| formula | symmetry | method | remark | result |
|---|---|---|---|---|
| a-Zr-Si (36 at.% Si, balance Zr) | - | DFT-r2SCAN | a learned potential made the glass | vibrational entropy S_vib at room temperature 3.68 k_B per atom; ZPE 37.0 meV/atom |
| BaAuO2 | C2/m | DFT-r2SCAN | - | isochoric heat capacity CV at T = 50 K 31.2 J/(mol K); isochoric heat capacity CV at T = 100 K 52.0 J/(mol K); isochoric heat capacity CV at T = 200 K 75.2 J/(mol K); isochoric heat capacity CV at T = 298 K 85.6 J/(mol K); isochoric heat capacity CV at T = 600 K 95.6 J/(mol K); isochoric heat capacity CV at T = 1000 K 98.4 J/(mol K) |